crystal	space group	method	threshold energy for direct absorption of 1 per micrometer [eV]	calculated offset of the absorption onset above the band gap [eV]	threshold energy for direct absorption of 10 per micrometer [eV]	absorption coefficient at 589 nm from direct transitions [per μm]	ideal solar cell efficiency for a 0.5 μm thick absorber with direct absorption only [%]
KTcBrCl6	C2	r2SCAN+rVV10 shifted to the HSE06 gap	2.90	0.01	3.73	0.00	5.4
Li3Y3ZrO8	C222	r2SCAN shifted to the HSE06 gap	6.23	0.32	6.72	0.00	0.0